Simulation summary

When KNaPbN2 (P-4m2) is calculated with CHGNet 0.3.0 (machine-learned potential), the unit-cell volume (Z = 1) is 104.6 Å³.